First-principles data

| Formula | Symmetry | Method | Remark | Result |
|---|---|---|---|---|
| InRe4C14O14I3 | C2/c, no. 15 | r2SCAN+rVV10 | - | total spin moment 0.00 μB per formula unit |
| tungsten iridium carbide W5IrC4 | P-6m2, no. 187 | r2SCAN | - | magnetic moment 0.00 μB per formula unit |
| TaSiCl8 | C2/m, no. 12 | r2SCAN+rVV10 | - | magnetic moment 0.00 μB per formula unit |
| Ac3SbSe3 | R3c, no. 161 | HSEsol | - | total magnetic moment per formula unit 0.00 μB |
| YReB4 | Pbam | r2SCAN | - | net magnetic moment 0.00 μB per formula unit |
| RuIr3Cu2B3 | Amm2 | r2SCAN | - | magnetic moment per formula unit 0.16 μB |
| intermetallic Pt4Co2PdNi | Amm2, no. 38 | BLYP | another spin order may be lower | magnetic moment 6.14 μB per formula unit |
| intermetallic NiAg | P-6m2, no. 187 | PBEsol | doubtful | total magnetic moment per formula unit 0.26 Bohr magnetons |
| Ca2ScMoO6 | C2/m | r2SCAN | doubtful; other calculations of this phase find no net moment | total magnetic moment 1.0 μB/formula unit |
| NdB3C3 | Pm-3n, no. 223 | r2SCAN | 4f moments left out | total magnetic moment 0.00 μB/formula unit |
| NiNb2O6 | Pbcn | revTPSS | in its own antiferromagnetic order | magnetic moment 0.00 μB per formula unit |
| Cu3ZnO4(AsO4) | R3m, no. 160 | r2SCAN | - | M_tot 0.00 μB per formula unit |
| W2MoCo | R-3m | PBEsol | another spin order may be lower | net moment per formula unit 0.75 μB |
| potassium rubidium manganese fluoride KRbMn2F6 | Fm-3m, no. 225 | HSE06 | not the ground state | magnetic moment 10.0 μB/formula unit |
| Nb3Ge2N2 | P-6m2, no. 187 | r2SCAN | - | magnetic moment 0.00 μB per formula unit |
| scandium nickel oxide ScNiO3 | R3, no. 146 | PBEsol | doubtful: the cells may be in different spin or electronic states, so their differences needn't come from the stated change | total spin moment per formula unit 0.32 μB |